Calculated properties

At the r2SCAN+U level, cubic Cu₃B₇O₁₃Cl (F-43c, No. 219) shows an energy above the hull (EAH) of 0.0 meV/atom and a theoretical density of 3.99 g/cc. At the r2SCAN+rVV10 with HSE06 band edges level, Pb on Bi's site in Bi(HSeO3)(SeO3) (Cc) (in the growth that favours it most) shows a ΔEf(q = 0) with the Fermi energy at the VBM of 1.09 eV and a ΔEf(q = -1) with the Fermi energy at the VBM of 2.34 eV. At the r²SCAN level, cubic calcium scandium vanadium oxide Ca₄ScV₃O₁₂ (Ia-3, No. 206) shows a theoretical density of 3.58 g/cc, an energy above the convex hull of competing phases of 13 meV/atom, an E_coh per atom of 6.17 eV per atom and a total DOS at the Fermi energy of 0.43 per eV per atom. At the r2SCAN+rVV10 level, orthorhombic Cs₅U₂S₄ICl₈ (Immm, No. 71) shows a net spin moment of 0.00 μB/atom.